{"compound": "LiPaO3", "space_group": "R3c", "system": "element: O", "method": "harmonic phonons in HSE06 (as a correction to r²SCAN's)", "lowest zone-center optical phonon frequency (HSE06, imaginary shown as negative) [cm^-1]": 62, "highest zone-centre mode wavenumber from HSE06 neglecting LO/TO splitting [cm^-1]": 779, "HSE06 frequency of the lowest cell-doubling zone-boundary mode (imaginary modes shown as negative) [cm^-1]": -43, "HSE06 most negative phonon frequency (0 if no imaginary modes) [cm^-1]": -43, "maximum phonon frequency (HSE06) [cm^-1]": 779}